Calculated properties

Mg3NbPt4 in P4/mmm by r2SCAN meta-GGA -> worst-axis ρ_0λ 12.7 ×10⁻¹⁶ Ω m²
RbGeIBr2 in No. 11 by r²SCAN+rVV10 -> DOS-weighted average of E − E_VBM over occupied I 5p states -1.09 eV, Br 4p orbital occupancy per atom 5.4, DOS-weighted average of E − E_VBM over occupied Br 4p states -1.85 eV